{"compound": "hexagonal Ba2CuS3", "space_group": "P-6", "method": "PBEsol", "remark": "another spin order may be lower", "magnetic moment [μB/formula unit]": 0.96}
{"compound": "cubic Zr2Co6B", "space_group": "Fm-3m", "method": "r2SCAN", "magnetic moment [μB/formula unit]": 2.87}
{"compound": "tetragonal KMg2AlTe4", "space_group": "I-42m", "method": "r2SCAN+rVV10", "magnetic moment [μB/formula unit]": 0.00}
{"compound": "ZrTe", "space_group": "P4/nmm", "method": "r2SCAN", "magnetic moment [μB/formula unit]": 0.00}
{"compound": "NaNi2GeO6", "space_group": "Cmcm", "method": "r2SCAN+rVV10", "remark": "the magnetic order is undecided", "magnetic moment [μB/formula unit]": 0.00}
{"compound": "tetragonal LaFeSi", "space_group": "P4/nmm", "method": "r2SCAN+rVV10", "magnetic moment [μB/formula unit]": 0.00}
{"compound": "tetragonal NbFeRuAl", "space_group": "P4/nmm", "method": "r2SCAN", "magnetic moment [μB/formula unit]": 0.00}
{"compound": "rhombohedral MnPt3Sb8", "space_group": "R-3", "method": "GAM", "remark": "not the ground state", "magnetic moment [μB/formula unit]": 3.00}
{"compound": "monoclinic Cu2In2Te3S", "space_group": "C2", "method": "r2SCAN+rVV10", "magnetic moment [μB/formula unit]": 0.00}
{"compound": "orthorhombic BiMnRhSe4", "space_group": "Pnma", "method": "r2SCAN+rVV10", "magnetic moment [μB/formula unit]": 0.00}
{"compound": "triclinic C8H8Cu3Na2O16", "space_group": "P-1", "method": "r2SCAN+rVV10", "magnetic moment [μB/formula unit]": 0.00}
{"compound": "CsCl-type RuAl", "method": "r2SCAN+rVV10", "magnetic moment [μB/formula unit]": 0.00}
{"compound": "monoclinic C4H14Cl2CoN2O6", "space_group": "P2_1/c", "method": "WC", "remark": "another spin order may be lower", "magnetic moment [μB/formula unit]": 3.00}
{"compound": "cubic CsGaGe28P4", "space_group": "F-43m", "method": "HSE06", "magnetic moment [μB/formula unit]": 0.00}
{"compound": "MgZr2O5", "space_group": "C2/c", "method": "r2SCAN", "magnetic moment [μB/formula unit]": 0.00}
{"compound": "MnB2", "space_group": "P6/mmm", "method": "PBE", "remark": "not the ground state", "magnetic moment [μB/formula unit]": 1.80}
{"compound": "Ca3HgTl", "space_group": "Pmc21", "method": "r2SCAN", "magnetic moment [μB/formula unit]": 0.00}
{"compound": "cubic Ca3RuAg", "space_group": "Im-3", "method": "r2SCAN", "magnetic moment [μB/formula unit]": 0.00}
{"compound": "rhombohedral Na3AsS4", "space_group": "R3c", "method": "r2SCAN", "magnetic moment [μB/formula unit]": 0.00}
{"compound": "GaClF2", "space_group": "P-1", "method": "HSE06+D3", "magnetic moment [μB/formula unit]": 0.00}
{"compound": "monoclinic Zr2Ni7", "space_group": "C2/m", "method": "r2SCAN", "magnetic moment [μB/formula unit]": 0.00}
{"compound": "trigonal CoPt2Ni", "space_group": "P3m1", "method": "LDA", "remark": "another spin order may be lower", "magnetic moment [μB/formula unit]": 3.10}
{"compound": "monoclinic SrMo2O6", "space_group": "C2/m", "method": "r2SCAN", "magnetic moment [μB/formula unit]": 0.00}
{"compound": "orthorhombic Sr3VO6", "space_group": "Cmc2_1", "method": "r2SCAN", "magnetic moment [μB/formula unit]": 0.00}